Calculated properties

formula & method & V$_{zz}$ at the La nucleus [×10²¹ V/m²] & electric field gradient asymmetry η at the lanthanum nucleus & abs(C$_Q$) for La [MHz] & highest pure quadrupole resonance frequency of lanthanum [MHz] & V$_{zz}$ at the Fe nucleus [×10²¹ V/m²] & electric field gradient asymmetry η at the iron nucleus \\
\hline
rhombohedral LaFeO$_3$ & r²SCAN+U & 10.7 & 0.00 & 53.4 & 11.5 & 1.09 & 0.00 \\